Calculations on AgAuBaGa₂ (Imm2) with DFT-r2SCAN yield a convex hull distance ΔE_hull of 29 meV atom⁻¹, an E_coh per atom of 3.29 eV atom⁻¹, a DOS at E_F of 0.34 per eV per atom, a bare electronic specific heat coefficient γ of 4.05 mJ/(mol K²), a mass per unit volume of 8.32 g cm⁻³ and a SOC-corrected formation energy of -0.494 eV atom⁻¹.
With r2SCAN+rVV10, we obtain for O₂P₃Sr₆ (I4/mmm) a convex hull distance ΔE_hull of 92 meV atom⁻¹, an E_coh per atom of 4.39 eV atom⁻¹, a DOS at E_F of 0.51 per eV per atom, a bare electronic specific heat coefficient γ of 13.2 mJ/(mol K²) and a mass per unit volume of 3.82 g cm⁻³.
Calculations on AlFe₃Ge₂ (Cmmm) with PBEsol+DMFT yield a γ_el of 120.24 mJ/(mol K²).
Calculations on CoGeHo (Pnma) with DFT-r2SCAN yield a convex hull distance ΔE_hull of 10 meV atom⁻¹, a DOS at E_F of 0.84 per eV per atom, a bare electronic specific heat coefficient γ of 5.91 mJ/(mol K²), a mass per unit volume of 9.46 g cm⁻³ and a μ_net without 4f moments of 0.00 μB per formula unit.
Calculations on SbY₅Zn₂ (I4/mcm) with DFT-r2SCAN yield a convex hull distance ΔE_hull of 0.0 meV atom⁻¹, an E_coh per atom of 3.84 eV atom⁻¹, a DOS at E_F of 0.62 per eV per atom, a bare electronic specific heat coefficient γ of 11.76 mJ/(mol K²), a mass per unit volume of 5.52 g cm⁻³ and a SOC-corrected formation energy of -0.576 eV atom⁻¹.
With DFT-r2SCAN, we obtain for YPtAl2 (Cmcm) a convex hull distance ΔE_hull of 0.0 meV atom⁻¹, an E_coh per atom of 5.33 eV atom⁻¹, a DOS at E_F of 0.33 per eV per atom, a bare electronic specific heat coefficient γ of 3.08 mJ/(mol K²), a mass per unit volume of 7.38 g cm⁻³ and a SOC-corrected formation energy of -1.075 eV atom⁻¹.
Calculations on CaMgSe₂ (R3̄m) with PET-OMAD-S (machine-learned potential) yield a lowest optical phonon frequency at Γ (imaginary shown as negative) of 115.8 1/cm, a mean coefficient of linear thermal expansion at T = 300 K of 19.18 ×10⁻⁶ K⁻¹, an in-plane (⊥ c) coefficient of linear thermal expansion at 300 K of 19.82 ×10⁻⁶ K⁻¹, a linear expansion coefficient α_∥c at 300 K of 17.89 ×10⁻⁶ K⁻¹, a Grüneisen γ(300 K) of 1.761 and a Cp (300 K) of 97.64 J/(mol K).
Calculations on Sr4Pt4Si (P42/n) with DFT-r2SCAN yield a convex hull distance ΔE_hull of 64 meV atom⁻¹, an E_coh per atom of 4.74 eV atom⁻¹, a DOS at E_F of 0.42 per eV per atom, a bare electronic specific heat coefficient γ of 8.82 mJ/(mol K²), a mass per unit volume of 8.23 g cm⁻³ and a SOC-corrected formation energy of -0.863 eV atom⁻¹.
With r2SCAN, harmonic, at constant volume, we obtain for AsAu₃Sr₂ (Imm2) a C_v (r2SCAN, harmonic, T = 298 K) of 146.4 J/(mol K).
Calculations on Al₂MgN₄Si (Pc) with r2SCAN, harmonic yield a S_vib(298 K, r2SCAN) of 81.6 J/(mol K), a r2SCAN wavenumber of the highest optical mode at Γ excluding the non-analytical term of 853 1/cm, a r2SCAN most negative phonon frequency (0 if no imaginary modes) of 0 1/cm, a r2SCAN-calculated lowest optical vibrational frequency at Γ (minus sign for imaginary modes) of 225 1/cm, an average phonon frequency (r2SCAN) of 531 1/cm and a phonon zero-point energy computed with the r2SCAN functional of 98.8 meV atom⁻¹.
With PBEsol+DMFT, we obtain for Cu₂Li₃Ni₇ (Pmm2) a γ_el of 80.02 mJ/(mol K²).
Experiment gives DyBi (Fm-3m) a formation enthalpy of -45 kcal/mol, or -0.976 eV/atom (NaCl type). Calculations on NaCl-type dysprosium bismuthide (DyBi) with r2SCAN+rVV10 (remark: 4f levels left out) yield a convex hull distance ΔE_hull of 0.0 meV atom⁻¹, a DOS at E_F of 0.12 per eV per atom, a bare electronic specific heat coefficient γ of 0.56 mJ/(mol K²), a mass per unit volume of 10.03 g cm⁻³ and a SOC-corrected formation energy of -1.105 eV atom⁻¹.
With DFT-r2SCAN, we obtain for MgRh₅Sc₄ (P4/mmm) a convex hull distance ΔE_hull of 9 meV atom⁻¹, an E_coh per atom of 5.49 eV atom⁻¹, a DOS at E_F of 0.26 per eV per atom, a bare electronic specific heat coefficient γ of 6.2 mJ/(mol K²) and a mass per unit volume of 7.38 g cm⁻³.
With DFT-r2SCAN, we obtain for Hf4IrPd3 (Pm) a convex hull distance ΔE_hull of 1 meV atom⁻¹, an E_coh per atom of 6.40 eV atom⁻¹, a DOS at E_F of 0.69 per eV per atom, a bare electronic specific heat coefficient γ of 12.96 mJ/(mol K²), a mass per unit volume of 13.84 g cm⁻³ and a SOC-corrected formation energy of -0.791 eV atom⁻¹.
With DFT-r2SCAN, we obtain for TiPtZn2 (P21/m) a convex hull distance ΔE_hull of 22 meV atom⁻¹, an E_coh per atom of 3.91 eV atom⁻¹, a DOS at E_F of 0.39 per eV per atom, a bare electronic specific heat coefficient γ of 3.64 mJ/(mol K²), a mass per unit volume of 10.48 g cm⁻³ and a SOC-corrected formation energy of -0.581 eV atom⁻¹.
Calculations on In₂NiSc₃ (P4/mmm) with PBEsol+DMFT yield a γ_el of 11.352 mJ/(mol K²).
With DFT-r2SCAN, we obtain for AlC₂PZr₄ (P6̄m2) a convex hull distance ΔE_hull of 75 meV atom⁻¹, an E_coh per atom of 6.60 eV atom⁻¹, a DOS at E_F of 0.40 per eV per atom, a bare electronic specific heat coefficient γ of 7.52 mJ/(mol K²) and a mass per unit volume of 5.58 g cm⁻³.
With DFT-r2SCAN, we obtain for the PdSn₄-based alloy with site fractions of 1/4 Au on the Pd sublattice and 2/16 Ga on the Sn sublattice a volume change vs. the unreacted elements of -3.08 %, a Δ_fH of -0.195 eV/atom and an energy above competing phases of 0.028 eV/atom.
With DFT-r2SCAN, we obtain for CNSc₄Sn₂ (P3̄m1) a convex hull distance ΔE_hull of 19 meV atom⁻¹, an E_coh per atom of 5.48 eV atom⁻¹, a DOS at E_F of 0.40 per eV per atom, a bare electronic specific heat coefficient γ of 7.52 mJ/(mol K²), a mass per unit volume of 5.24 g cm⁻³ and a SOC-corrected formation energy of -1.097 eV atom⁻¹.
Calculations on Yb4Rh7Ge6 (Im-3m) with DFT-r2SCAN yield a convex hull distance ΔE_hull of 12 meV atom⁻¹, an E_coh per atom of 4.97 eV atom⁻¹, a DOS at E_F of 1.19 per eV per atom, a bare electronic specific heat coefficient γ of 47.9 mJ/(mol K²), a mass per unit volume of 10.64 g cm⁻³ and a SOC-corrected formation energy of -0.904 eV atom⁻¹.
With PBEsol+DMFT, we obtain for Cr₄GaMg (P4/nmm) (remark: not the ground state) a γ_el of 32.838 mJ/(mol K²).
Calculations on Al₆Fe₅Zn (Cmmm) with DFT-r2SCAN yield a convex hull distance ΔE_hull of 43 meV atom⁻¹, an E_coh per atom of 4.05 eV atom⁻¹, a DOS at E_F of 0.34 per eV per atom, a bare electronic specific heat coefficient γ of 9.7 mJ/(mol K²) and a mass per unit volume of 5.42 g cm⁻³.
With DFT-r2SCAN, we obtain for Mn2O2Se (I4/mmm) a convex hull distance ΔE_hull of 116 meV atom⁻¹, an E_coh per atom of 4.48 eV atom⁻¹, a DOS at E_F of 0.23 per eV per atom, a bare electronic specific heat coefficient γ of 2.70 mJ/(mol K²) and a mass per unit volume of 5.44 g cm⁻³.
With PBEsol+DMFT, we obtain for HfRh2Zn (Pmmm) a γ_el of 3.164 mJ/(mol K²).